First-principles data

* MgO (space group P4$_2$/mnm): DFT-LDA unit cell volume 97.93 Å³, number of atoms in the cell 8
* Zn$_2$SnSiO$_6$ (space group R3): PBEsol+U unit cell volume (hexagonal axes) 291.3 Å³, number of atoms in the cell 30, volume per atom 9.711 Å³
* Cs$_3$Sc$_3$TiS$_8$ (space group R$\bar{3}$m): r2SCAN+rVV10 volume of the unit cell (hexagonal axes, 45 atoms) 1174 Å³
* In5NP2As2 (space group R3m): CHGNet 0.3.0 (machine-learned potential) unit-cell volume (hexagonal axes) 751.9 Å³, number of atoms in the cell 30
* Cd$_2$ScGe (space group P4/mmm): rVV10 volume of the conventional unit cell (4 atoms) 82.64 Å³
* HgSiF$_6$ (space group Fm$\bar{3}$m): r2SCAN meta-GGA cell volume (Z = 4) 503.4 Å³
* CrWO6 (space group C2/m): r2SCAN+rVV10 unit cell volume 415.7 Å³, number of atoms in the cell 32
* Ti$_8$CoIr (space group P2$_1$/m): PET-MAD-S 1.6 (machine-learned potential) unit cell volume 316.1 Å³, number of atoms in the cell 20
* Na$_2$PdC$_2$ (space group P$\bar{3}$m1): r2SCAN meta-GGA cell volume V 89.19 Å³, number of formula units Z 1
* SrCaGa (space group P4/nmm): HSE06 hybrid DFT volume of the unit cell 207.9 Å³, number of atoms in the cell 6
* Bi$_2$Sb$_2$S$_3$Se$_3$ (space group R3m): optB88-vdW volume of the conventional unit cell (hexagonal axes) 827.8 Å³, number of atoms in the cell 30
* OsRh$_2$Ir$_3$ (space group Cmmm): r2SCAN meta-GGA cell volume (Z = 2) 168.0 Å³
* Mg$_4$GeSi (space group R$\bar{3}$m): r2SCAN+rVV10 unit cell volume (hexagonal axes) 382.3 Å³, number of formula units Z 3, volume per atom 21.24 Å³
* ZrTiSnSe$_6$ (space group P3m1): r2SCAN+D3(BJ) volume of the conventional unit cell 221.6 Å³, number of formula units Z 1, volume per atom 24.62 Å³
* BI$_3$ (space group P6$_3$/m): r2SCAN+D3(BJ) conventional cell volume (8 atoms) 312.9 Å³, volume per atom 39.11 Å³
* C$_{32}$H$_{32}$N$_2$ (space group P$\bar{1}$): r2SCAN+rVV10 cell volume V 553.7 Å³, number of formula units Z 1, volume per atom 8.390 Å³
* ScPt$_8$ (space group I4/mmm): DFT (PBEsol) volume of the unit cell (18 atoms) 273.6 Å³, volume per atom 15.20 Å³
* TbB$_4$ (space group P4/mbm): HSEsol conventional cell volume 199.2 Å³, number of formula units Z 4
* La$_2$Pu$_2$O$_7$ (space group Fd$\bar{3}$m): r2SCAN meta-GGA cell volume 1381 Å³, number of formula units Z 8
* CuZn$_2$AlS$_4$ (space group I$\bar{4}$2m): r2SCAN meta-GGA unit-cell volume 303.5 Å³, number of atoms in the cell 16
* C$_3$N (space group C2/m): r2SCAN+rVV10 volume of the unit cell 131.0 Å³, number of formula units Z 4
* Ru$_3$HgB (space group Pm$\bar{3}$m): SevenNet-0 (machine-learned potential) unit cell volume 71.83 Å³, number of atoms in the cell 5
* Sc$_5$SbTe$_5$ (space group C2/m): r2SCAN+rVV10 volume of the unit cell 594.4 Å³, number of atoms in the cell 22
* Nb$_3$AlC (space group Pm$\bar{3}$m): N12 unit cell volume 77.02 Å³, number of atoms in the cell 5
* LaRhGa$_4$Ge$_2$ (space group P4/mmm): r2SCAN meta-GGA unit-cell volume (Z = 1) 152.4 Å³
* IrCo$_2$ (space group P3m1): DFT (PBE) cell volume 74.39 Å³, number of formula units Z 2
* cubic ReO$_3$: DFT (PBEsol) conventional cell volume 52.57 Å³, number of atoms in the cell 4, volume per atom 13.14 Å³
* Sr$_2$PdCuAs$_2$ (space group P$\bar{6}$m2): r2SCAN meta-GGA unit cell volume (Z = 1) 138.4 Å³, volume per atom 23.07 Å³
* Ti3Ni2Cu (space group P-3m1): DFT (PBEsol) conventional cell volume 80.34 Å³, number of atoms in the cell 6
* ordered WS$_{0.5}$Se$_{1.5}$ (space group P$\bar{6}$m2): r2SCAN+D3(BJ) cell volume 238.3 Å³, number of atoms in the cell 12
* Ti$_2$WGe$_2$Si$_4$ (space group C222): DFT (PBEsol) unit-cell volume (Z = 2) 254.2 Å³
* Tl$_2$VSCl$_5$ (space group I4mm): PET-MAD-S 1.6 (machine-learned potential) volume of the conventional unit cell 457.3 Å³, number of formula units Z 2, volume per atom 25.41 Å³